Task: estimate the r2SCAN result for AgZnAl6 intermetallic (Amm2).
Answer: shear elastic modulus 31.2 GPa, tensile modulus 84.1 GPa, Poisson's ratio (μ) 0.35, mass density 4.34 g cm⁻³, K 92.5 GPa and Ranganathan–Ostoja-Starzewski anisotropy index 0.37

Task: estimate the r2SCAN result for Ca8Al3 (P-1).
Answer: shear elastic modulus 20.0 GPa, tensile modulus 48.4 GPa, Poisson's ratio (μ) 0.21, mass density 1.89 g cm⁻³, K 27.9 GPa and Ranganathan–Ostoja-Starzewski anisotropy index 0.17

Q: What does r2SCAN give for TiCrAg intermetallic (P4/nmm)?
A: The shear elastic modulus is 60.4 GPa, the tensile modulus is 153 GPa, the Poisson's ratio (μ) is 0.27, the mass density is 7.32 g cm⁻³, the K is 109 GPa and the Ranganathan–Ostoja-Starzewski anisotropy index is 0.53.

Task: estimate the r2SCAN result for Cd2(OH)3Cl (Pnma).
Answer: shear elastic modulus 14.7 GPa, tensile modulus 38.8 GPa, Poisson's ratio (μ) 0.32, mass density 4.10 g cm⁻³, K 36.0 GPa and Ranganathan–Ostoja-Starzewski anisotropy index 0.60

Q: What does r2SCAN give for FePdAl2 intermetallic (P4/mmm)?
A: The shear elastic modulus is 94.6 GPa, the tensile modulus is 234 GPa, the Poisson's ratio (μ) is 0.24, the mass density is 6.91 g cm⁻³, the K is 148 GPa and the Ranganathan–Ostoja-Starzewski anisotropy index is 0.30.

Q: What does r2SCAN give for MgIr2Zn intermetallic (C2/m)?
A: The shear elastic modulus is 81.1 GPa, the tensile modulus is 212 GPa, the Poisson's ratio (μ) is 0.31, the mass density is 13.6 g cm⁻³, the K is 183 GPa and the Ranganathan–Ostoja-Starzewski anisotropy index is 1.6.

Task: estimate the r2SCAN+rVV10 result for the tantalum selenide TaSe2 (R-3m).
Answer: shear elastic modulus 24.4 GPa, tensile modulus 61.5 GPa, Poisson's ratio (μ) 0.26, mass density 8.33 g cm⁻³, K 36.7 GPa and Ranganathan–Ostoja-Starzewski anisotropy index 6.3
As measured, it has a density of 8.593 g/cm³ (CdCl2 type, powder, X-ray density). As measured, TaSe2 (phase not stated) has a bulk modulus of 44 GPa.

Task: estimate the r2SCAN result for the tantalum germanide Ta3Ge (Pnma).
Answer: shear elastic modulus 96 GPa and tensile modulus 249 GPa

Q: What does r2SCAN give for LuCr2Si2 (I4/mmm)?
A: The shear elastic modulus is 67.8 GPa, the tensile modulus is 167 GPa, the Poisson's ratio (μ) is 0.23, the mass density is 6.85 g cm⁻³, the K is 104 GPa and the Ranganathan–Ostoja-Starzewski anisotropy index is 0.62.

Task: estimate the r2SCAN result for Rb2Al2O(PO4)2 (P-1).
Answer: shear elastic modulus 20.1 GPa, tensile modulus 49.3 GPa, Poisson's ratio (μ) 0.22, mass density 3.08 g cm⁻³, K 27.8 GPa and Ranganathan–Ostoja-Starzewski anisotropy index 1.8

Q: What does r2SCAN give for LaCoGa3 intermetallic (I4mm)?
A: The shear elastic modulus is 48.3 GPa, the tensile modulus is 122 GPa, the Poisson's ratio (μ) is 0.26, the mass density is 7.13 g cm⁻³, the K is 85.2 GPa and the Ranganathan–Ostoja-Starzewski anisotropy index is 0.25.

Task: estimate the r2SCAN+U result for the calcium manganese oxide Ca3Mn2O7 (I4/mmm).
Answer: shear elastic modulus 106 GPa, tensile modulus 263 GPa, Poisson's ratio (μ) 0.24, mass density 4.29 g cm⁻³, K 171 GPa and Ranganathan–Ostoja-Starzewski anisotropy index 0.04